Simulation summary

compound	space group	system	functional	result
CuPtYSi2	P4/nmm	-	r2SCAN meta-GGA	Y 4d contribution to N(EF) in states per eV per Y atom 0.45; Pt 5d contribution to N(EF) in states per eV per Pt atom 0.16; Cu 3d contribution to N(EF) in states per eV per Cu atom 0.085; Si 3p contribution to N(EF) in states per eV per Si atom 0.27
tetragonal spinel Cr2CuO4	-	at 600 K	r2SCAN+U	phononic part of the thermal conductivity for heat flow along the crystallographic a axis 3.5 W/(m·K); lattice thermal conductivity along [010] 3.5 W/(m·K); c-axis phonon thermal conductivity kph 3.0 W/(m·K)
InSc2N3	Immm	+2% uniaxial strain along [100]	MS0	strain energy Es 4.786 meV/atom; longitudinal stress in uniaxial tension (+) or compression (−) 6.998 GPa
LaSe2Br2	P-1	-	r2SCAN+rVV10 shifted to the HSE06 gap	static refractive index n(0) 2.39; high-frequency dielectric constant 5.69; refractive index at 589 nm 2.83; Δn(λ → ∞) 0.395; optical birefringence at 589 nm 1.100; direct absorption edge (α = 1 μm⁻¹) 1.53 eV
NpMnKSe3	P21/m	-	r2SCAN+rVV10	number of electrons in occupied 3p states per K atom 6.0; normalized first moment of the occupied K 3p projected density of states about the VBM -14.57 eV; number of electrons in occupied 3d states per Mn atom 5.4; normalized first moment of the occupied Mn 3d projected density of states about the VBM -3.68 eV; number of electrons in occupied 6d states per Np atom 2.0; number of electrons in occupied 5f states per Np atom 4.2
C10H10Cl6N2O2U	P-1	-	r2SCAN+rVV10 shifted to the HSE06 gap	refractive index at 589 nm for light polarized at 27° to a 1.61; 589 nm refractive index along an indicatrix axis inclined at 50° to b 1.79; 589 nm refractive index along an indicatrix axis inclined at 42° to b 1.89
Ca2VO4Br	Pbcm	-	r2SCAN meta-GGA	avg. Bader vol. (Ca) 12.4 Å^3; avg. Bader vol. (V) 7.2 Å^3; avg. Bader vol. (O) 15.0 Å^3; avg. Bader vol. (Br) 33.8 Å^3
NdNi5Sn	P63/mmc	119Sn Mössbauer spectrum	r2SCAN meta-GGA	tin isomer shift referenced to SnO2 or CaSnO3 1.58 mm/s; Sn quadrupole splitting 0.90 mm/s; main component Vzz of the EFG tensor at Sn -10.8 ×10²¹ V/m²; ηQ(Sn) 0.00
Ta2FeO6	P42/mnm	-	r2SCAN+U	dω_max/dP 4.4 cm-1/GPa; mode Grüneisen parameter γ(ω_max) 1.01; γ_min for phonon modes with ω ≥ 50 cm-1 -6.4; bulk modulus 205 GPa
Tb2Se3	Pnma	-	r2SCAN meta-GGA	Fröhlich polaron constant α of conduction electrons 0.955; electron polaron binding energy 24 meV; polaron mass for electrons 0.50 mₑ; valence-band Fröhlich constant 1.12; binding energy of the hole polaron 28 meV; hole polaron effective mass 0.63 mₑ
WGdBaKO6	F-43m	-	r2SCAN meta-GGA	mean net atomic charge of K from Bader analysis 0.85 e; mean net atomic charge of Ba from Bader analysis 1.61 e; mean net atomic charge of Gd from Bader analysis 2.15 e; mean net atomic charge of W from Bader analysis 3.16 e; mean net atomic charge of O from Bader analysis -1.30 e
beta-Si3N4	P63/m	point defect P_N, site 6h at 0.33 0.3 0.25	DD-RSH-CAM	zero-phonon energy for electron capture at a centre of charge +1 5.37 eV; dFC (electron capture, initial charge state +1) 1.19 eV; ⟨ħω⟩ (e⁻ capture, initial q = +1) 65 meV; Huang–Rhys factor S (lower bound, electron capture, q = +1) 18.3; configuration-coordinate crossing-point barrier for electron capture by the +1 charge state 3.70 eV; emission peak energy for radiative electron capture in charge state +1 4.19 eV
InPd4La2Ge3	P-4m2	-	r2SCAN meta-GGA	avg. Bader vol. (La) 22.0 Å^3; avg. Bader vol. (Pd) 20.8 Å^3; avg. Bader vol. (In) 19.3 Å^3; avg. Bader vol. (Ge) 18.5 Å^3
Mn3TcSi4	R3	-	r2SCAN meta-GGA	E_form -0.39 eV per atom
BiIn2GaS6	P21/m	Bi vacancy	r2SCAN+rVV10 with HSE06 band edges	unpaired-spin count for q = +3 0.00; unpaired-spin count for q = +2 1; unpaired-spin count for q = +1 0.00; unpaired-spin count for q = -1 0.00; unpaired-spin count for q = -3 0.00
BiAsO3	P21/c	-	r2SCAN meta-GGA	computed VBM–CBM gap 2.69 eV